Computed values

When monoclinic USc₂Ag₂S₆ [C2/m] is calculated with r2SCAN meta-GGA, the density of states effective mass for electrons is 13 m_e, the Nc at 300 K is 1.2e+21 cm^-3, the gap to the next-higher conduction band in the same spin channel is 0.13 eV, the hole effective mass is 37 m_e, the hole density-of-states effective mass is 14 m_e and the valence band effective density of states Nv at 300 K is 1.4e+21 cm^-3.
When cubic AlIn₃Sb₄ [P4̄3m] is calculated with r2SCAN+rVV10, the density of states effective mass for electrons is 0.042 m_e, the Nc at 300 K is 2.1e+17 cm^-3, the ΔE to next CB is 0.66 eV, the hole effective mass is 0.37 m_e, the hole density-of-states effective mass is 1.3 m_e and the valence band effective density of states Nv at 300 K is 3.8e+19 cm^-3.
When triclinic U₅Na₇Si₄O₂₄ [P1̄] is calculated with r2SCAN+U, the density of states effective mass for electrons is 12 m_e, the Nc at 300 K is 1.1e+21 cm^-3, the gap to the next-higher conduction band in the same spin channel is 0.03 eV, the separation between Ec↑ and Ec↓ is 0.06 eV, the hole density-of-states effective mass is 25 m_e and the valence band effective density of states Nv at 300 K is 3.1e+21 cm^-3.
We ran r2SCAN meta-GGA on monoclinic CsO₂ [C2/m] and found that its density of states effective mass for electrons is 2.0 m_e, its Nc at 300 K is 7.1e+19 cm^-3, its gap to the next-higher conduction band in the same spin channel is 4.69 eV, its separation between Ec↑ and Ec↓ is 3.40 eV, its hole effective mass is 5.2 m_e and its hole density-of-states effective mass is 4.2 m_e.
When trigonal AlHgIO₆ [P3̄1c] is calculated with r2SCAN meta-GGA, the density of states effective mass for electrons is 0.29 m_e, the Nc at 300 K is 3.8e+18 cm^-3, the ΔE to next CB is 1.59 eV, the hole effective mass is 1.1 m_e, the hole density-of-states effective mass is 6.0 m_e and the valence band effective density of states Nv at 300 K is 3.7e+20 cm^-3.
We ran r2SCAN meta-GGA on hexagonal NaIO₃ [P6₃] and found that its density of states effective mass for electrons is 2.3 m_e, its Nc at 300 K is 8.6e+19 cm^-3, its ΔE to next CB is 0.54 eV, its hole effective mass is 7.5 m_e, its hole density-of-states effective mass is 12 m_e and its valence band effective density of states Nv at 300 K is 1e+21 cm^-3.
When triclinic C₁₄H₂₆Cl₄Hg₂N₂O₄P₂S₂ [P1̄] is calculated with r2SCAN+rVV10, the density of states effective mass for electrons is 2.2 m_e, the Nc at 300 K is 8.3e+19 cm^-3, the ΔE to next CB is 0.38 eV, the hole effective mass is 8.5 m_e, the hole density-of-states effective mass is 7.4 m_e and the valence band effective density of states Nv at 300 K is 5e+20 cm^-3.
We ran r2SCAN+rVV10 on CsHgTe [Immm] and found that its density of states effective mass for electrons is 1.0 m_e, its Nc at 300 K is 2.5e+19 cm^-3, its ΔE to next CB is 0.88 eV, its hole effective mass is 0.38 m_e, its hole density-of-states effective mass is 1.6 m_e and its valence band effective density of states Nv at 300 K is 4.9e+19 cm^-3.